- rocksalt yttrium monoantimonide: PBEsol + spin-orbit coupling root-mean-square Fermi velocity 0.72 ×10⁶ m/s, total DOS at the Fermi level (both spins) 0.15 per eV per atom, electron-phonon coupling strength 0.11, electron–phonon transport coupling constant λtr 0.12, phonon energy at which the cumulative transport electron-phonon coupling reaches half its total 20 meV, median phonon energy weighted by contribution to the resistivity at 77 K 19 meV
- LaOsGe3 (I4mm): DFT-r2SCAN root-mean-square Fermi velocity 0.53 ×10⁶ m/s, logarithmic average phonon frequency ω_log 14 meV, Allen–Dynes root-mean-square phonon frequency ω2 17 meV, λ⟨ω²⟩ 110 meV², phonon energy at 50% of the integrated e-ph coupling strength λ 14 meV, maximum phonon energy 34 meV